Computed values

| Compound | Symmetry | Functional | Width of hyperbolic range [eV] | Mean interband ε2 from 800 to 2500 nm |
|---|---|---|---|---|
| Y2Pt3Al4Si | P-4m2, no. 115 | r²SCAN | 0.00 | 34 |
| CaRh2GaSi | I4mm | r²SCAN | 0.00 | 20 |